[r²SCAN] tripotassium hydrogen diselenate (C2/c), (001) facet, terminated by a half-occupied layer of K, with K and 2 O beneath: surface formation energy = 0.30 J/m^2
[r²SCAN] Ti2VC2 (C2/m), (010) facet, Ti2VC2-terminated, with Ti2VC2 beneath: surface formation energy = 1.94 J/m^2
[PBEsol] Hf2Ir (I4/mmm), (100) surface, 8.1 Å film: surface formation energy = 2.61 J/m^2
[r²SCAN] Pb2Lu2O7 (Fd-3m), (331) facet (remark: may be polar): surface formation energy = 1.03 J/m^2
[r²SCAN] Mg7Al22O40 (Cm), (001) facet: surface formation energy = 2.19 J/m^2
[r²SCAN] Y2CdIn (Fm-3m), (110) facet: surface formation energy = 1.04 J/m^2
[SOGGA] CoPt5 (P4/mmm), (110) facet, slab thickness = 7.7 Å (remark: doubtful: it includes the strain energy of another functional's geometry): surface formation energy = 2.49 J/m^2
[r²SCAN] Zn2TiSnN4 (Pmn21), (010) surface: surface formation energy = 1.00 J/m^2
[r²SCAN] Zr2TiInN (P4/mmm), (110) facet, terminated by a half-occupied layer of Zr, with TiInN beneath: surface formation energy = 2.10 J/m^2
[r²SCAN+rVV10] thallium indium selenide (R-3m), (10-14) facet: surface formation energy = 0.36 J/m^2
[HSE06] Sc4GeTe4 (C2/m), (110) facet, slab thickness = 11.3 Å (remark: doubtful: it includes the strain energy of another functional's geometry): surface formation energy = 0.99 J/m^2
[r²SCAN+U] double perovskite Ba2MnMoO6 (Fm-3m), (110) facet: surface formation energy = 0.93 J/m^2
[r²SCAN] CaBiO(PO4) (P-1), (100) surface, ending in BiO2 over O: surface formation energy = 0.57 J/m^2
[r²SCAN+rVV10] Li2SrSiSe4 (I-42m), (001) facet: surface formation energy = 0.63 J/m^2
[r²SCAN] ScCoSi2 (Cmcm), (010) surface, ending in Sc over 2 Si: surface formation energy = 1.37 J/m^2
[r²SCAN] Hf2Zr2C3 (C2/m), (001) facet, Zr-terminated, with C beneath: surface formation energy = 2.15 J/m^2
[r²SCAN] Ni3Sn-type MoRh3, (0001) facet: surface formation energy = 2.54 J/m^2
[r²SCAN] dihafnium nitride (Pnnm), (110) facet, Hf-terminated, with Hf and 2 N beneath: surface formation energy = 2.40 J/m^2
[r²SCAN+rVV10] PbS5 (P21/m), (10-4) facet: surface formation energy = 0.21 J/m^2
[r²SCAN] MgTe2O5 (Pbcn), (011) facet: surface formation energy = 0.52 J/m^2
[PBEsol] ordered In0.75Ga0.25P0.25Sb0.75 (Cm), (010) facet, slab thickness = 11.1 Å: surface formation energy = 0.48 J/m^2
[HSE06] PdZn5 (Cmmm), (010) surface, 11.5 Å film (remark: doubtful: it includes the strain energy of another functional's geometry): surface formation energy = 1.10 J/m^2
[LDA] ordered AlP0.75As0.25 (P3m1), (11-20) facet, slab thickness = 7.8 Å (remark: doubtful: it includes the strain energy of another functional's geometry): surface formation energy = 0.92 J/m^2
[r²SCAN] Zr2Al5Si (C2/m), (110) surface: surface formation energy = 1.62 J/m^2
[PET-OMat-S (machine-learned potential)] VMn5Ga4 (P4/mmm), (101) surface, 11.1 Å film: surface formation energy = 1.75 J/m^2
[r²SCAN] Cd31SnSe24S8 (Cm), (110) facet: surface formation energy = 0.29 J/m^2
[r²SCAN+rVV10] Tl3ClBr2 (Immm), (010) facet, slab thickness = 13.0 Å: surface formation energy = 0.15 J/m^2
[r²SCAN] Zn7Ge(SH)12Cl4 (C2), (10-1) facet: surface formation energy = 0.29 J/m^2
[PET-OMAD-S (machine-learned potential)] Ag3Cu7 (Pmmm), (110) surface, 8.1 Å film (remark: doubtful: the cells may differ in a second way, such as a distortion that only some of them made, so their differences needn't come from the stated change): surface formation energy = 1.49 J/m^2
[r²SCAN] CdAl4P4Se (Cm), (010) facet: surface formation energy = 0.87 J/m^2
[r²SCAN+rVV10] NiPd7In2Al2 (Pm), (101) facet, spin-unpolarized: surface formation energy = 1.79 J/m^2
[PBEsol] Li2CaAg2P2 (R-3m), (10-11) facet, slab thickness = 7.3 Å: surface formation energy = 1.04 J/m^2